Calculations on LaTi4Se8 (R-3m) with r2SCAN yield a r²SCAN fraction of the positive part of CTE(300 K) compensated by modes with γi < 0 of 0.00 % and a r2SCAN full-QHA average linear CTE at 300 K of 17.1 ppm/K.
Calculations on Ba2Sr3As3 (P6_3/mcm, No. 193) with r2SCAN+rVV10 yield a PDOS(EF) of barium 5d orbitals per eV per atom of Ba of 0.037, a PDOS(EF) of strontium 4d orbitals per eV per atom of Sr of 0.16, a PDOS(EF) of arsenic 4s orbitals per eV per atom of As of 0.004 and a PDOS(EF) of arsenic 4p orbitals per eV per atom of As of 0.029.
Calculations on CsAuTe (Pmma, No. 51) with r2SCAN+rVV10 yield an effective mass of holes in the b direction of 0.59 m_0, an a-axis hole effective mass of 0.84 m_0 and a hole effective mass along [001] of 0.94 m_0.
With r2SCAN, we obtain for Cr_i migration in β-Ga2O3 (3+ charge state, unpaired electrons: 3) (remark: In r2SCAN a form with the displaced host atom further from the guest, or the host further rearranged, lies up to 0.3 eV below the lowest compact form; By the program's test, r2SCAN's top is a crossing of two electronic states, and not a smooth saddle) an Em along [0 0 1] of 1.43 eV.
With r2SCAN, we obtain for Hf5Ga3 (P6_3/mcm, No. 193) a volume-normalized absorption cross section of a small nanosphere in water (400–700 nm) of 16 μm²/μm³ and a volume-normalized absorption cross section of a small nanosphere in water (700–1350 nm) of 4.2 μm²/μm³.
With r2SCAN shifted to the HSE06 gap, we obtain for BaNdSn2S6 (Pmc2_1, No. 26) (remark: 4f levels left out) a computed onset–gap separation (E_onset − E_gap) of 0.73 eV, a direct absorption onset at α = 10 μm⁻¹ of 2.95 eV, an α_direct at λ = 589 nm of 3.2 per μm and an ideal solar cell efficiency for a 0.5 μm thick absorber with direct absorption only of 16.9 %.
Calculations on ordered Ta0.5Nb1.5Se (P4mm, No. 99) (+3% biaxial strain in the (001) plane) with rVV10 yield an electronic density of states near the Fermi level (within about 0.2 eV) of 0.604 states/eV per atom, a strain energy Es of 31.90 meV/atom and a mean in-plane stress (negative in compression) of 8.362 GPa.
With r2SCAN, we obtain for Zr0.6Ca0.4O1.6/4H-SiC (remark: a learned potential made the glass) a gate insulator density ρ_ins of 4.27 g/cm3 and a relative permittivity of the insulating film at optical frequencies of 3.81.
With r2SCAN, we obtain for Hf3O3N2 (Cmc21) a bulk/shear modulus ratio of 2.43, a longitudinal wave speed cL of 5.75 km/s, a transverse sound velocity of 2.96 km/s, an average elastic wave velocity vm of 3.32 km/s, a Debye temperature of 410 K and a minimum lattice thermal conductivity κ_min of 1.1 W/m·K.
With r2SCAN+rVV10, we obtain for Sc substituting for Ti (Sc_Ti) in TiTaCr4 (F-43m, No. 216) (1 in 4) an electronic density of states near the Fermi level (within about 0.4 eV) of 0.582 states/eV per atom.
With optB86b-vdW, we obtain for ordered Bi2Te2.5S0.5 (R-3m, No. 166) a V/N of 33.2 Å3/atom.
Calculations on cubic TiW(100) [bcc (100)] deposited on cubic In2O3(100) with r2SCAN+rVV10 yield a shortest interfacial contact distance of 1.88 Å.
Calculations on BaMnB2O5 (P2_1/c, No. 14) with r2SCAN+U yield a hole effective mass along [001] of 48 m_0 and an effective mass of holes in the b direction of 49 m_0.
Calculations on YFe4Si (Cmmm, No. 65) with r2SCAN yield a maximum sphere-projected spin moment of 2.59 μ_B and an energy of the most stable non-altermagnetic spin configuration with respect to the most stable altermagnetic one of -278 meV per magnetic atom.
With r2SCAN+rVV10 with HSE06 band edges, we obtain for monolayer ZrSe2 on RuO2(110) (remark: this method failed a lab check: a barrier's change between two contacts, against spectra) a Schottky barrier Φn of 0.575 eV and a Schottky barrier Φp of 0.467 eV.
Calculations on ordered Ta1.5Nb1.5Sb (Pmm2, No. 25) with r2SCAN (remark: metallic, and in good metals electrons carry most of the heat) yield a bulk/shear modulus ratio of 2.11, a longitudinal wave speed cL of 5.07 km/s, a transverse sound velocity of 2.74 km/s, an average elastic wave velocity vm of 3.05 km/s, a Debye temperature of 345 K and a minimum lattice thermal conductivity κ_min of 0.84 W/m·K.
With r2SCAN with HSE06 band edges, we obtain for a film of HfSi2 on c-BN(001) (remark: this method failed its lab check) a Schottky barrier Φn of 4.20 eV and a Schottky barrier Φp of 1.58 eV.
With HSE06, we obtain for CuPdSbS3 (P2_12_12_1, No. 19) a computed minimum direct band gap of 1.27 eV.
With r2SCAN, we obtain for Cr2AlC (R3m) a single-axis rms displacement u_rms (Cr, 298 K) of 0.055 Å, a single-axis rms displacement u_rms (Al, 298 K) of 0.071 Å and a single-axis rms displacement u_rms (C, 298 K) of 0.062 Å.
Calculations on Ca2MgRh2 (P4/mbm) with r2SCAN yield a second-order elastic constant C11 of 102 GPa, a second-order elastic constant C12 of 56.1 GPa, a second-order elastic constant C13 of 41.0 GPa, a second-order elastic constant C33 of 104 GPa, a second-order elastic constant C44 of 31.4 GPa and a second-order elastic constant C66 of 39.9 GPa.
Calculations on amorphous Mg2Y2O5 on 4H-SiC with dielectric-dependent PBE0 (remark: a learned potential made the glass) yield a computed dielectric film band gap (Eg) of 5.67 eV.
Calculations on Li2CrCl4 (C2/c, No. 15) with r2SCAN+U yield a hole mass 4° off the ab-plane normal of 4.5 m_0, an effective mass of holes in the b direction of 13 m_0 and an effective mass of holes at 4° to the a-axis of 14 m_0.
With r2SCAN+rVV10, we obtain for BaLaAgSe3 (Pnma) a Vzz(Ag) of 3.91 ×10²¹ V/m², a ηQ(Ag) of 0.32, a Vzz(Ba) of -2.82 ×10²¹ V/m², a ηQ(Ba) of 0.65, a modulus of the barium nuclear quadrupole coupling e²Qq/h of 16.1 MHz and a highest Ba NQR frequency of 8.59 MHz.
Calculations on Ag3Br2Cl (P3m1, No. 156) with r2SCAN+rVV10 yield a DOS effective mass md* of the conduction band of 0.27 m_0, an effective conduction band density of states (300 K) of 3.4e+18 per cm³, an energy of the next conduction band above the lowest one of 1.72 eV, a hole mass of 1.4 m_0, a mdh* of 2.6 m_0 and an effective valence band density of states (300 K) of 1.1e+20 per cm³.
Calculations on Pa-3 MgSe2(110) on Fm-3m SrO(100) with r2SCAN+rVV10 with HSE06 band edges yield a hole barrier from the film into the substrate of 0.764 eV and an electron barrier from the substrate into the film of -1.34 eV.
With r2SCAN+U, we obtain for Co2FeSnO6 (R3, No. 146) (at 600 K) a cubic force at classical thermal amplitudes (% of harmonic) of 20, a percent 4-phonon contribution to τ⁻¹ of heat-carrying phonons of 6 and a percentage of κ_lat carried by phonon coherences of 7.
Calculations on CsBa6TiRu4O18 (P-3m1, No. 164) with PBEsol yield a V/N of 15.2 Å3/atom.
Calculations on MgMn6Si6 (P6/mmm, No. 191) with r2SCAN yield a PDOS(EF) of manganese 3d orbitals per eV per atom of Mn of 0.69 and a PDOS(EF) of silicon 3p orbitals per eV per atom of Si of 0.17.
With r2SCAN+rVV10, we obtain for Na3Eu3GaSb4 (P6_3mc, No. 186) a net magnetization of 1.91 Bohr magnetons per atom.
With r2SCAN+rVV10, we obtain for P63mc AlN(10-10) on P4bm Ba2TiSi2O8(110) an ideal work of separation of 1.89 J/m², a shortest interfacial contact distance of 1.77 Å and an interface dipole potential step ΔV of 0.186 eV.
With r2SCAN, we obtain for Ca2LaNi6Pt3 (R-3m) a D(EF) with spin-orbit interaction of 0.58 per eV per atom and a cohesive energy with SOC of 4.69 eV/atom.
Calculations on HfZrS2Te2 (P-3m1, No. 164) (+1% biaxial strain in the (0001) plane) with r2SCAN+rVV10 yield a unit-cell edge length a of 3.832 Å, a c lattice constant of 12.66 Å, a mass per unit volume of 6.075 g/cm3, a mean nearest-neighbor separation of 2.732 Å, a shortest Hf nearest-neighbour distance of 2.858 Å and a longest Hf bond length in the first coordination shell of 2.858 Å.